rVV10 gives In<sub>4</sub>Al<sub>2</sub>PBi<sub>5</sub> in P3m1 a cell volume of 427.8 Å³ and a number of atoms in the cell of 12.